Simulation summary

At the PET-MAD-S 1.6 (machine-learned potential) level, CuInW₂S₈ in C2/c, No. 15 (remark: without LO-TO splitting) shows a maximum zone-center phonon frequency (no LO-TO splitting) of 469 1/cm.